Computed values

We ran PBEsol on MgZn6O7 (C2/m) (+2.4% [010] uniaxial strain, lateral dimensions fixed) and found that its strain-induced change in total energy is 4.572 meV per atom and its uniaxial tensile stress (negative in compression) is 6.534 GPa.
When Na6AsPSe8 (P-4) (+1.5% isotropic strain within the (001) plane) is calculated with PBE, the strain-induced change in total energy is 0.996 meV per atom and the average in-plane stress (σ_xx + σ_yy)/2 (tensile > 0) is 0.496 GPa.
We ran GFN1-xTB (tight binding) on zinc-blende boron nitride (biaxially strained by +3% in the (001) plane, cell otherwise fixed) and found that its strain-induced change in total energy is 29.81 meV per atom and its average in-plane stress (σ_xx + σ_yy)/2 (tensile > 0) is 25.45 GPa.
We ran PET-MAD-S 1.6 (machine-learned potential) on BeZnSeTe (P3m1) (biaxially strained by +1.5% in the (0001) plane, cell otherwise fixed) and found that its strain-induced change in total energy is 4.419 meV per atom and its average in-plane stress (σ_xx + σ_yy)/2 (tensile > 0) is 2.000 GPa.
We ran rigid-ion Morse (force field) on zirconium dioxide (P42/nmc) (+2% [110] uniaxial strain, lateral dimensions fixed) (remark: doubtful) and found that its strain-induced change in total energy is 8.922 meV per atom and its uniaxial tensile stress (negative in compression) is 12.78 GPa.
We ran SCAN on zinc-blende indium(III) arsenide (-3% isotropic strain within the (001) plane) and found that its strain-induced change in total energy is 14.53 meV per atom and its average in-plane stress (σ_xx + σ_yy)/2 (tensile > 0) is -2.679 GPa.
We ran PBEsol on alpha-lithia (+2.4% isotropic strain within the (111) plane) and found that its strain-induced change in total energy is 4.242 meV per atom and its average in-plane stress (σ_xx + σ_yy)/2 (tensile > 0) is 3.948 GPa.
When δ′-niobium mononitride (-2% isotropic strain within the (0001) plane) is calculated with PET-MAD-S 1.6 (machine-learned potential), the strain-induced change in total energy is 17.66 meV per atom and the average in-plane stress (σ_xx + σ_yy)/2 (tensile > 0) is -14.17 GPa.
We ran SevenNet-0 (machine-learned potential) on SrAlGeH (P3m1) (-1% isotropic strain within the (0001) plane) and found that its strain-induced change in total energy is 1.027 meV per atom and its average in-plane stress (σ_xx + σ_yy)/2 (tensile > 0) is -0.827 GPa.
When antifluorite sodium selenide (biaxially strained by +3% in the (001) plane, cell otherwise fixed) is calculated with PBEsol, the strain-induced change in total energy is 8.271 meV per atom and the average in-plane stress (σ_xx + σ_yy)/2 (tensile > 0) is 1.615 GPa.
We ran GFN1-xTB (tight binding) on 2H-silicon carbide (+2% isotropic strain within the (0001) plane) and found that its strain-induced change in total energy is 13.34 meV per atom and its average in-plane stress (σ_xx + σ_yy)/2 (tensile > 0) is 9.145 GPa.
When phenacite-type germanium(IV) nitride (biaxially strained by -4.5% in the (0001) plane, cell otherwise fixed) is calculated with CHGNet 0.3.0+D3(BJ) (machine-learned potential), the strain-induced change in total energy is 66.95 meV per atom and the average in-plane stress (σ_xx + σ_yy)/2 (tensile > 0) is -19.87 GPa.
We ran PET-MAD-S 1.6 (machine-learned potential) on GaAl2P2As (P3m1) (+2% isotropic strain within the (0001) plane) and found that its strain-induced change in total energy is 8.730 meV per atom and its average in-plane stress (σ_xx + σ_yy)/2 (tensile > 0) is 3.201 GPa.
When Ga3AlN2P2 (Cmm2) (+2.4% biaxial strain in the (001) plane) is calculated with MACE-MPA-0 (machine-learned potential), the strain-induced change in total energy is 5.909 meV per atom and the average in-plane stress (σ_xx + σ_yy)/2 (tensile > 0) is 2.487 GPa.
We ran LDA on wurtzite zinc sulphide (+2% isotropic strain within the (0001) plane) and found that its strain-induced change in total energy is 7.273 meV per atom and its average in-plane stress (σ_xx + σ_yy)/2 (tensile > 0) is 3.226 GPa.
We ran optB88-vdW on disodium oxide (Fm-3m) (uniaxial [001] strain of -3%) and found that its strain-induced change in total energy is 4.274 meV per atom and its uniaxial tensile stress (negative in compression) is -3.113 GPa.
We ran BLYP on TiSiC2 (P-4m2) (+2% biaxial strain in the (110) plane) and found that its strain-induced change in total energy is 5.976 meV per atom and its average in-plane stress (σ_xx + σ_yy)/2 (tensile > 0) is 3.886 GPa.
When ordered Sn0.3Ge0.3Si0.4 (Imm2) (+1.2% isotropic strain within the (100) plane) is calculated with GFN1-xTB (tight binding), the strain-induced change in total energy is 2.702 meV per atom and the average in-plane stress (σ_xx + σ_yy)/2 (tensile > 0) is 1.402 GPa.
When wurtzite cadmium sulphide (+0.5% isotropic strain within the (0001) plane) is calculated with PET-OMat-S (machine-learned potential), the strain-induced change in total energy is 0.367 meV per atom and the average in-plane stress (σ_xx + σ_yy)/2 (tensile > 0) is 0.446 GPa.
We ran PBEsol on ordered Mg0.5Hg0.5Se (R3m) (-2% isotropic strain within the (10-10) plane) and found that its strain-induced change in total energy is 4.513 meV per atom and its average in-plane stress (σ_xx + σ_yy)/2 (tensile > 0) is -1.203 GPa.
We ran GFN1-xTB (tight binding) on zinc-blende GaAs (F-43m) (+0.75% shear strain between [110] and [001]) and found that its strain-induced change in total energy is 0.146 meV per atom and its tangential stress is 0.263 GPa.
We ran PET-OMat-S (machine-learned potential) on shandite-type Ni3Sn2S2 (R-3m) (+1.5% isotropic strain within the (0001) plane) and found that its strain-induced change in total energy is 2.340 meV per atom and its average in-plane stress (σ_xx + σ_yy)/2 (tensile > 0) is 1.371 GPa.
When Ga3V3N8 (P-6) (uniaxial [11-20] strain of -0.8%) is calculated with r2SCAN, the strain-induced change in total energy is 0.315 meV per atom and the uniaxial tensile stress (negative in compression) is -0.973 GPa.
We ran PET-OMAD-S (machine-learned potential) on wurtzite gallium(III) nitride (P63mc) (uniaxial [0001] strain of -3%) and found that its strain-induced change in total energy is 10.82 meV per atom and its uniaxial tensile stress (negative in compression) is -10.01 GPa.